Simulation summary

compound	space group	functional	result
MnI3	C2/m	r²SCAN+U+rVV10	formation energy relative to the convex hull 105 meV per atom; DOS at the Fermi level 0.74 per eV per atom; bare Sommerfeld coefficient 7.00 mJ/(mol K²); density 5.24 g/cc; formation energy with SOC -0.538 eV atom⁻¹
Ca3ZnIn2	Cmmm	r²SCAN	formation energy relative to the convex hull 26 meV per atom; atomization energy per atom 2.55 eV atom⁻¹; DOS at the Fermi level 0.51 per eV per atom; bare Sommerfeld coefficient 7.20 mJ/(mol K²); density 4.25 g/cc
EuAu₃	Cmcm	r²SCAN	formation energy relative to the convex hull 0.0 meV per atom; atomization energy per atom 3.79 eV atom⁻¹; DOS at the Fermi level 0.47 per eV per atom; bare Sommerfeld coefficient 4.40 mJ/(mol K²); density 14.02 g/cc; formation energy with SOC -0.682 eV atom⁻¹
SrCa₂AgN	P4/mmm	r²SCAN+rVV10	formation energy relative to the convex hull 92 meV per atom; atomization energy per atom 3.44 eV atom⁻¹; DOS at the Fermi level 0.53 per eV per atom; bare Sommerfeld coefficient 6.25 mJ/(mol K²); density 3.93 g/cc
SrNiCu3	Cmcm	r²SCAN	formation energy relative to the convex hull 97 meV per atom; atomization energy per atom 3.58 eV atom⁻¹; DOS at the Fermi level 0.44 per eV per atom; bare Sommerfeld coefficient 5.25 mJ/(mol K²); density 6.97 g/cc
ordered Mg₂.₅Zn₀.₅Sn₂	P4/mmm	r²SCAN	formation energy relative to the convex hull 167 meV per atom; atomization energy per atom 2.34 eV atom⁻¹; DOS at the Fermi level 0.41 per eV per atom; bare Sommerfeld coefficient 4.85 mJ/(mol K²); density 4.89 g/cc; formation energy with SOC -0.032 eV atom⁻¹
Ba₂Au₃Ga₄Al	P4̄m2	r²SCAN	formation energy relative to the convex hull 58 meV per atom; atomization energy per atom 3.51 eV atom⁻¹; DOS at the Fermi level 0.47 per eV per atom; bare Sommerfeld coefficient 11.1 mJ/(mol K²); density 8.58 g/cc; formation energy with SOC -0.597 eV atom⁻¹
WRuB	C2/m	r²SCAN	formation energy relative to the convex hull 32 meV per atom; atomization energy per atom 7.06 eV atom⁻¹; DOS at the Fermi level 0.48 per eV per atom; bare Sommerfeld coefficient 3.42 mJ/(mol K²); density 14.16 g/cc; formation energy with SOC -0.236 eV atom⁻¹
Y₅Ga₃	P6₃/mcm	r²SCAN	formation energy relative to the convex hull 30 meV per atom; atomization energy per atom 4.22 eV atom⁻¹; DOS at the Fermi level 0.89 per eV per atom; bare Sommerfeld coefficient 16.88 mJ/(mol K²); density 5.12 g/cc
Zr2Pd2Cu2GaAl	P-4m2	r²SCAN	formation energy relative to the convex hull 54 meV per atom; atomization energy per atom 4.81 eV atom⁻¹; DOS at the Fermi level 0.35 per eV per atom; bare Sommerfeld coefficient 6.64 mJ/(mol K²); density 8.16 g/cc
Ba2Pd12P7	P-3	r²SCAN	formation energy relative to the convex hull 64 meV per atom; atomization energy per atom 4.31 eV atom⁻¹; DOS at the Fermi level 0.59 per eV per atom; bare Sommerfeld coefficient 29.0 mJ/(mol K²); density 8.39 g/cc
Co2PdPt3	P-3m1	r²SCAN	formation energy relative to the convex hull 47 meV per atom; atomization energy per atom 5.19 eV atom⁻¹; DOS at the Fermi level 0.80 per eV per atom; bare Sommerfeld coefficient 11.28 mJ/(mol K²); density 15.92 g/cc; formation energy with SOC -0.077 eV atom⁻¹
YNi₂Cu₄	I4/mmm	r²SCAN	formation energy relative to the convex hull 69 meV per atom; atomization energy per atom 4.28 eV atom⁻¹; DOS at the Fermi level 0.43 per eV per atom; bare Sommerfeld coefficient 7.14 mJ/(mol K²); density 8.21 g/cc
NiRh5Al4	P4/mmm	r²SCAN	formation energy relative to the convex hull 23 meV per atom; atomization energy per atom 5.55 eV atom⁻¹; DOS at the Fermi level 0.31 per eV per atom; bare Sommerfeld coefficient 7.4 mJ/(mol K²); density 8.66 g/cc
Y₂Mg₃In₃	Pmmm	r²SCAN	formation energy relative to the convex hull 24 meV per atom; atomization energy per atom 3.00 eV atom⁻¹; DOS at the Fermi level 0.42 per eV per atom; bare Sommerfeld coefficient 7.92 mJ/(mol K²); density 5.12 g/cc
YMg₁₄Fe	Amm2	r²SCAN	formation energy relative to the convex hull 95 meV per atom; atomization energy per atom 1.98 eV atom⁻¹; DOS at the Fermi level 0.47 per eV per atom; bare Sommerfeld coefficient 17.8 mJ/(mol K²); density 2.23 g/cc